Computed values

GGA-PBEsol predicts that InAlAsN in P3m1 has a cell volume V (16 atoms) of 288.9 Å³.
rMS-RPBEl gives Sc3SnC2 (scandium tin carbide) in P6_3/mmc a unit-cell volume of 203.7 Å³ and a number of atoms in the cell of 12.
HSE06+D3(BJ) predicts that beta-SeO2 has a conventional cell volume (Z = 4) of 168.7 Å³ and a volume per atom of 14.06 Å³.
MS-B86bl gives intermetallic YSc2Rh3 in P4/mmm a cell volume of 107.1 Å³, a number of formula units Z of 1 and a volume per atom of 17.86 Å³.
rigid-ion Morse (force field) predicts that Sr3ZrTi2O9 (strontium zirconium titanium oxide) in P-3m1 has a unit-cell volume of 191.9 Å³ and a number of formula units Z of 1.
MACE-MPA-0 (machine-learned potential) predicts that intermetallic MnPd6In in Cmmm has a conventional cell volume of 510.6 Å³ and a number of atoms in the cell of 32.
r²SCAN gives intermetallic MnAgAu in I4mm a conventional cell volume of 100.3 Å³, a number of atoms in the cell of 6 and a volume per atom of 16.72 Å³.
r²SCAN gives CuSc15O24 in R-3 a unit cell volume (hexagonal axes) of 1411 Å³ and a number of atoms in the cell of 120.
HSEsol gives Zn2GaPN4 in I-4 a unit-cell volume (16 atoms) of 166.2 Å³.
r2SCAN+rVV10 gives AgZn2GaS4 in I-4 a unit-cell volume (Z = 2) of 323.8 Å³.
GGA-PBEsol predicts that TaW3C2 (tantalum tungsten carbide) in P6_3/mmc has a volume of the unit cell of 152.8 Å³ and a number of atoms in the cell of 12.
GGA-PBEsol gives In5AlAs2P4 in Pmm2 a cell volume V (Z = 1) of 304.4 Å³.
SG4 gives Rb2LiAgThO4 in Cm a unit-cell volume of 314.0 Å³ and a number of formula units Z of 2.
vdW-DF gives SrMg2N2 in P-3m1 a unit cell volume of 76.49 Å³, a number of formula units Z of 1 and a volume per atom of 15.30 Å³.
GGA-PBEsol predicts that LaRu3Si2 (lanthanum ruthenium silicide) in P6/mmm has a unit cell volume (6 atoms) of 98.30 Å³.
vdW-DF-cx gives BaSbSeS2 in P21/c a volume of the conventional unit cell (Z = 4) of 544.2 Å³.
r2SCAN+rVV10 gives Rb2Tl2TiO4 (rubidium thallium titanium oxide) in P2_1/c a conventional cell volume (36 atoms) of 782.6 Å³.
r2SCAN+rVV10 predicts that In2BiSb (indium bismuth antimonide) in Cmmm has a cell volume V (16 atoms) of 612.5 Å³.
GGA-PBEsol predicts that Ag2SeP in R-3m has a unit cell volume (hexagonal axes, 12 atoms) of 219.3 Å³.
GGA-PBEsol gives Mn2SiGe in P21 a volume of the unit cell (8 atoms) of 94.54 Å³.
GGA-PBEsol predicts that Nb2VC2 (niobium vanadium carbide) in C2/m has a cell volume V (20 atoms) of 239.2 Å³.
LDA gives SrScO3 (strontium scandium oxide) in Pm-3m a volume of the unit cell of 65.36 Å³, a number of formula units Z of 1 and a volume per atom of 13.07 Å³.
MACE-MPA-0 (machine-learned potential) predicts that calcium titanate-type MgAl2O4 has a unit-cell volume (Z = 4) of 247.0 Å³ and a volume per atom of 8.822 Å³.
r²SCAN gives Na4YSc3Se8 in R-3m a conventional cell volume (hexagonal axes) of 1135 Å³ and a number of atoms in the cell of 48.
GGA-PBEsol predicts that Cr4Al2SiC in P-6m2 has a unit cell volume (Z = 2) of 187.1 Å³.
GFN1-xTB (tight binding) gives InGa2AlAs4 (indium gallium aluminum arsenide) in P-4m2 a conventional cell volume of 190.8 Å³ and a number of formula units Z of 1.
r2SCAN+rVV10 gives PuHBr2 in R3m a unit cell volume (hexagonal axes, Z = 3) of 281.8 Å³.
MEAM (force field) predicts that fcc Mg has a conventional cell volume of 92.79 Å³ and a number of atoms in the cell of 4.
r²SCAN gives RhPd2Sb4 (rhodium palladium antimonide) in C2/m a volume of the unit cell of 301.3 Å³ and a number of atoms in the cell of 14.
r²SCAN predicts that LaFeSi2 (lanthanum iron silicide) in Cmcm has a volume of the conventional unit cell (16 atoms) of 288.6 Å³ and a volume per atom of 18.04 Å³.
PBE+D3(BJ) gives Hf2VS4Se2 in Cm a unit cell volume (Z = 2) of 372.5 Å³.
r²SCAN predicts that Pd in Fm-3m has a unit cell volume of 59.95 Å³ and a number of atoms in the cell of 4.